| formula | symmetry | functional | result |
|---|---|---|---|
| monoclinic MgBe2S3 | Cc | DFT-PBEsol | cell volume (24 atoms) 398.9 Å³ |
| trigonal Ir4NiCu | P3m1 | DFT (LDA) | cell volume 77.79 Å³; number of atoms in the cell 6 |